cubic strontium tungstate (Ia-3d)
functional: r2SCAN+U
ρ: 5.45 g/cc
formation energy with respect to competing phases: 145 meV atom⁻¹
lab value: SrWO4 (scheelite, I41/a): density = 6.35 g/cm³ (calculated from X-ray cell)